Calculated properties

r2SCAN+rVV10 gives Bi8Se3 (R-3m) a colour CIELAB (L*) of 82, a colour CIELAB (a*) of -1, a colour CIELAB (b*) of -5 and a colour CIELAB (C*) of 5.
r2SCAN + spin-orbit coupling gives holes in LiIrSn4 (I4/mcm) (remark: The undoped crystal's own electrons and holes change the coefficient by 10 μV/K or more up to 10²¹ per cm³ at 300 K, up to 10²¹ at 600 K and up to 10²¹ at 900 K, and the second set's often at heavier doping and lower temperature too. Those values, of which some even have their sign reversed, hang on the overlap, and on giving electrons and holes the same relaxation time. HSE06 gives these bands no gap) a Seebeck coefficient at 900 K (doping 1e+18 per cm³) of -14 μV/K, a Seebeck coefficient at 900 K (doping 1e+19 per cm³) of -13 μV/K, a Seebeck coefficient at 900 K (doping 1e+20 per cm³) of -10 μV/K and a Seebeck coefficient at 900 K (doping 1e+21 per cm³) of 23 μV/K.